DFT results

r2SCAN and HSE06 gives SrCaCu2F8 (I-4) a maximum thickness-shear electromechanical coupling coefficient k² of 0.9 %, a maximum e_31,f of 0.29 C/m2 and a highest piezoelectric harvester figure of merit of 0.95 GPa.

r2SCAN+rVV10 and r2SCAN gives PSbSnZn (Cc, monoclinic) a maximum thickness-shear electromechanical coupling coefficient k² of 0.1 %, a maximum e_31,f of 0.11 C/m2 and a highest piezoelectric harvester figure of merit of 0.1 GPa.

r2SCAN+rVV10 and r2SCAN gives CuGaI4 (I-4) a maximum thickness-shear electromechanical coupling coefficient k² of 0.3 %, a maximum e_31,f of 0.07 C/m2 and a highest piezoelectric harvester figure of merit of 0.08 GPa.

r2SCAN+rVV10 and r2SCAN predicts that HgMgTe2 (Pmn2_1, orthorhombic) has a maximum thickness-shear electromechanical coupling coefficient k² of 0.9 %, a maximum e_31,f of 0.20 C/m2 and a highest piezoelectric harvester figure of merit of 0.37 GPa.